Calculated properties

Crystal & Symmetry & Functional & Result \\
\hline
Br4 I2 In1 Tl1 Zn1 & C2, #5 & r2SCAN & unit cell volume (18 atoms) 639.9 Å³ \\
As1 In5 P2 Sb2 & I$\bar{4}$m2, #119 & HSE06 & cell volume 595.5 Å³; number of atoms in the cell 20 \\
Al6 Co1 Ru5 & Cmmm, #65 & r2SCAN & cell volume V (Z = 2) 311.5 Å³; volume per atom 12.98 Å³ \\
Cs1 Ge1 Rb1 S4 Th1 & P2/m, #10 & r2SCAN+SOC & unit cell volume (Z = 1) 235.1 Å³ \\
Sr2Mg2CuP3 & P63/mmc & r2SCAN & volume of the unit cell (16 atoms) 355.2 Å³ \\
Na2ZnSiSe4 & I-4 & r2SCAN & unit cell volume 409.9 Å³; number of atoms in the cell 16 \\
SrGeTe2 & P4/mmm & PET-OMAD-S (machine-learned potential) & unit cell volume (4 atoms) 125.8 Å³; volume per atom 31.44 Å³ \\
Co1 Dy3 Ge3 & C2/m, #12 & r2SCAN & unit-cell volume 573.4 Å³; number of atoms in the cell 28; volume per atom 20.48 Å³ \\
Ac1 Cr1 O6 Pu1 & P$\bar{3}$1c, #163 & r2SCAN+U & cell volume V (Z = 2) 267.5 Å³ \\
Ge1 Hf1 O8 Ti1 Zr1 & I$\bar{4}$, #82 & PBEsol & unit cell volume (Z = 2) 250.0 Å³ \\
SbAlPAs & P3m1 & PBE & unit-cell volume (4 atoms) 114.0 Å³ \\
W3Rh2Pt & P3m1 & HSE06 & cell volume V 89.83 Å³; number of atoms in the cell 6 \\